Simulation summary

- tetragonal SnTiCa2O6 (I4/m): DFT-PBE unit cell volume 244.6 Å³, number of formula units Z 2